Calculated properties

1. Sr$_3$AlAs$_3$ [Cmce], at a temperature of 300 K: r2SCAN+rVV10 lattice thermal conductivity κ$_L$ of an individual 100 nm crystallite along the a axis 1.2 W/m·K, intragranular κ$_{lat}$ along the b axis (grain size 100 nm) 1.2 W/m·K, lattice thermal conductivity along the c axis within a single 100 nm grain 1.4 W/m·K
2. Rh$_2$CuSn [P4/mmm]: r2SCAN meta-GGA first-neighbor distance r(Rh–Cu) 2.67 Å, first-neighbor distance r(Rh–Sn) 2.67 Å
3. TiMo2Ru [Immm], on the lattice of TiV2Ru: HSE12s density of states within about 0.2 eV of the Fermi energy 0.464 states/eV per atom, average v$_F$ 7.457 10⁵ m/s
4. ZrNbSi [Ima2]: PBEsol+DMFT largest persistent d-electron local moment in the paramagnet 0.112 Bohr magnetons, largest instantaneous d-shell magnetic moment 1.749 Bohr magnetons, mass enhancement m*/m 1.064
5. TlDySe$_2$ [R$\bar{3}$m]: r2SCAN+rVV10 E$_{form}$ -1.61 eV/atom
6. ScMo$_2$AlC$_2$ [P6$_3$/mmc]: r2SCAN meta-GGA intensity reflection coefficient at 450 nm 40 %, intensity reflection coefficient at 550 nm 42 %, intensity reflection coefficient at 633 nm 45 %, intensity reflection coefficient at 650 nm 46 %
7. C$_{12}$H$_{10}$Cl$_2$HgN$_2$O$_4$ [P$\bar{1}$]: r2SCAN+rVV10 and r2SCAN centre of the most intense infrared absorption band 2868 cm-1, intensity of the strongest IR band 10790 km/mol, sum of IR intensities 18108 km/mol, highest longitudinal-optic (LO) polar mode frequency 3193 cm-1
8. Sr$_6$MgAg$_5$ [Immm]: r2SCAN meta-GGA intensity reflection coefficient at 450 nm 51 %, intensity reflection coefficient at 550 nm 42 %, intensity reflection coefficient at 633 nm 39 %, intensity reflection coefficient at 650 nm 40 %